Cu7Al (No. 225) | GFN1-xTB (tight binding) | unit cell volume (32 atoms) 460.0 Å³ | volume per atom 14.38 Å³
lutetium nickelate (LuNiO3) (No. 62) | r²SCAN | unit cell volume (Z = 4) 203.8 Å³
WNiAl2 (No. 225) | GGA-PBE | unit cell volume 223.1 Å³ | number of atoms in the cell 16 | volume per atom 13.94 Å³
Mo (Im-3m) | r²SCAN | unit cell volume (2 atoms) 31.39 Å³